Calculated properties

formula  space group  method  result
Hf4C2AsP  P-6m2  r2SCAN meta-GGA  ħω_p (intraband, unscreened) 4.41 eV; lowest principal unscreened plasma frequency 1.77 eV; lowest-energy plasmon 20.23 eV; percentage of solar radiation absorbed by an opaque slab 52 %; fraction of daylight transmitted by a 10-nm-thick film 33 %; width of the photon-energy range with hyperbolic dispersion 0.41 eV
orthorhombic BaZn₃Al₂  Cmcm, No. 63  r2SCAN meta-GGA  Zn–Zn nearest-neighbor distance 2.58 Å; dNN(Zn–Al) 2.59 Å; dNN(Ba–Zn) 3.43 Å